r2SCAN predicts that Sn3BaO4 (space group P-62c, hexagonal) (calculated at 600 K) has a 50% thermal conductivity accumulation frequency of 35 cm-1 and a 90% thermal conductivity accumulation frequency of 143 cm-1.